Calculations on CaClFeO2 (C2/m) with PBEsol yield a unit cell volume of 312.1 Å³ and a number of formula units Z of 4.